crystal  symmetry  method  result
V₅Ge  Cmmm, No. 65  PET-OMat-S (machine-learned potential)  conventional cell volume (12 atoms) 162.6 Å³
La11Rh4Ag9  Cmmm  r2SCAN  unit cell volume (48 atoms) 1230 Å³; volume per atom 25.63 Å³
Sr₃BaS₄  Pm3̄m, No. 221  AM05  cell volume 228.3 Å³; number of atoms in the cell 8
NbV2Sn6  C222  PET-OMat-S (machine-learned potential)  conventional cell volume (18 atoms) 365.3 Å³
MnFe₃Al₄  P4/mmm, No. 123  PBEsol  cell volume (Z = 1) 94.16 Å³; volume per atom 11.77 Å³
AgZn2Ga  R3m  r2SCAN  unit cell volume (hexagonal axes) 190.0 Å³; number of atoms in the cell 12
NbIrSi  P21/m  r2SCAN  unit cell volume 267.3 Å³; number of formula units Z 6
GdCd₄O(BO₃)₃  Cm, No. 8  r2SCAN  conventional cell volume (Z = 2) 433.1 Å³
CsSi4(SeH)3Se7  P1  r2SCAN+rVV10  unit cell volume 512.6 Å³; number of atoms in the cell 18
Ho₂Mg  Cmcm, No. 63  r2SCAN  unit-cell volume 339.4 Å³; number of atoms in the cell 12; volume per atom 28.28 Å³
B₆P  R3̄m, No. 166  PBEsol  conventional cell volume (hexagonal axes) 364.1 Å³; number of atoms in the cell 42; volume per atom 8.669 Å³
CaRuO₃  I4/mcm, No. 140  MACE-MPA-0 (machine-learned potential)  unit cell volume 236.9 Å³; number of formula units Z 4
SrN₆  Fddd, No. 70  rev-vdW-DF2  cell volume V (Z = 8) 843.7 Å³; volume per atom 15.07 Å³
Pt₃O₈  R3̄, No. 148  r2SCAN  conventional cell volume (hexagonal axes, Z = 3) 352.1 Å³; volume per atom 10.67 Å³
Mg₃ZnF₈  Immm, No. 71  PET-OMAD-S (machine-learned potential)  cell volume 267.7 Å³; number of formula units Z 2; volume per atom 11.15 Å³
Zr₂AuC  P6₃/mmc, No. 194  r2SCAN  unit cell volume 136.0 Å³; number of formula units Z 2